{"compound": "potassium electro-sodalite (Al3K4Si3O12)", "system": "at 600 K", "method": "r2SCAN", "remark": "metallic, and in good metals electrons carry most of the heat; the lattice part leaves out scattering by electrons, so may be too high", "lattice contribution to the thermal conductivity [W/mK]": 1.4, "lattice contribution to thermal conductivity in the isotopically pure limit [W/mK]": 1.4, "lattice thermal conductivity at a crystallite size of 100 nm [W/mK]": 1.3, "lattice thermal diffusivity (D_lat) [mm²/s]": 0.70, "volumetric heat capacity at constant volume [MJ/(m³ K)]": 2.02, "heat-capacity-weighted phonon–phonon linewidth in per cent of frequency": 7.0}
{"compound": "InAu4Sb", "space_group": "Cm, monoclinic", "method": "r2SCAN", "stiffness coefficient c11 [GPa]": 125, "stiffness coefficient c12 [GPa]": 107, "stiffness coefficient c13 [GPa]": 71.6, "stiffness coefficient c22 [GPa]": 129, "stiffness coefficient c23 [GPa]": 75.5, "stiffness coefficient c33 [GPa]": 93.8}
{"compound": "CdSb-type zinc monoarsenide", "system": "interstitial H atom, in the growth that favours it most", "method": "r2SCAN with HSE06 band edges", "formation energy for EF in the middle of the band gap [eV]": 1.78}
{"compound": "Pr3Sb5O12", "space_group": "I-43m", "system": "at 300 K", "method": "r2SCAN", "frequency at which the normalised accumulated lattice thermal conductivity reaches 50% [1/cm]": 30, "frequency at which the normalised accumulated lattice thermal conductivity reaches 90% [1/cm]": 123}